[DFT-r2SCAN] SrPbAc2Ni2Ru2O12 (space group No. 2): calculated band gap = 1.15 eV
[DFT-PBEsol] Sr3GaO (space group Pm-3m): lowest optical phonon at the zone centre (negative if imaginary) = 72.73 cm⁻¹